Q: What does r²SCAN give for Ti3V3Ga2 [Pmm2]?
A: The calculated VBM–CBM gap is 0.0 eV.

Q: What does HSE06 give for Ru2OF5 [P3121]?
A: The calculated VBM–CBM gap is 1.7 eV.

Task: estimate the EAM (force field) result for NiAgCu2 [I-4m2].
Answer: lowest q = 0 optical phonon frequency ν_opt (minus sign if imaginary) 126.5 1/cm

Task: estimate the r²SCAN result for La3CuGe [C2/m].
Answer: magnetisation μ_0M 0.10 T and spin polarisation P(E_F) 11 %

Task: estimate the PET-OMAD-S+D3(BJ) (machine-learned potential) result for CsRbK2Sr4Bi4 [I4mm] (under biaxial strain of -1.6% in the (001) plane).
Answer: mean atomic volume 42 Å³/atom

Q: What does r²SCAN give for Zr2GeN4 [Fd-3m]?
A: The mean atomic volume is 12 Å³/atom.

Task: estimate the PBEsol result for hcp thallium metal.
Answer: lattice parameter a 3.464 Å and unit cell dimension c 5.500 Å
In the lab, it shows a = 3.456, c = 5.524 Å (α, hcp).

Task: estimate the r²SCAN result for Na3Au2Sn4 [C2/m].
Answer: average volume of sodium atoms by Bader partitioning 9.6 Å3, average volume of gold atoms by Bader partitioning 34.0 Å3 and average volume of tin atoms by Bader partitioning 31.9 Å3